Cu(111) on ScBO3(10-14) by r2SCAN+rVV10 => d_min (film–substrate) 2.05 Å, dipole-induced potential shift at the interface 0.809 eV
Ge3KO9Ta (P-6c2) by r²SCAN (remark: signs depend on the cell's orientation) => piezo coefficient d22 -0.7 pC/N
Cu6Pb (R-3m) by HSE06 => DOS within ~0.2 eV of EF 0.237 states/eV per atom
Ga2NiPdSr (I-4m2) by r²SCAN => principal EFG component Vzz at the Sr site -4.20 ×10²¹ V/m², EFG asymmetry (Sr) 0.00, absolute value of eQV_zz/h at the strontium nucleus 30.9 MHz, highest Sr NQR frequency 5.16 MHz, principal EFG component Vzz at the Ni site -1.30 ×10²¹ V/m², EFG asymmetry (Ni) 0.00
NbN(100)–1L-WS2 interface by r2SCAN+rVV10 => Wad (unrelaxed) 1.01 J m-2, interfacial spacing 2.82 Å, WF of the contact 3.21 eV, vacuum level shift on adding the 2D layer 0.902 eV
Br2S2V (P-1) by HSE06 => calculated minimum direct band gap 2.58 eV
P2S3Sc6Se (C2/m) by r²SCAN => average Bader charge of Sc 1.66 e, average Bader charge of P -1.93 e, average Bader charge of Se -1.43 e, average Bader charge of S -1.55 e
K2Rh3S4 (Fmmm) by r²SCAN => electron effective mass m* 4.10 m₀